Simulation summary

According to LDA, InGaTe3 in P2_1/m has a formation energy of -0.2 eV per atom.
At the r2SCAN level, Mo2FeB2 in Immm shows a computed band gap of 0.0 eV.
At the r2SCAN level, NiCo5Ge3 in P63/mcm shows a magnetic moment of 0.3 μB per atom.
According to r2SCAN, ordered Sr2BeGe0.5Si1.5O7 in Cm has a volume of 13 Å³ per atom.